Compound & Space group & Method & Energy above hull [meV/atom] & Cohesive energy [eV/atom] & States at Fermi level [per eV per atom] & Unenhanced Sommerfeld coefficient [mJ/(mol K²)] & Density [g/cm³] \\
\hline
RhGdAsO & P4/nmm, no. 129 & DFT (r2SCAN) & 0.0 & 5.89 & 0.45 & 4.28 & 8.75 \\
PdRu$_{2}$La$_{5}$ & I4/mcm, no. 140 & DFT (r2SCAN) & 44 & 4.95 & 0.68 & 12.88 & 7.72 \\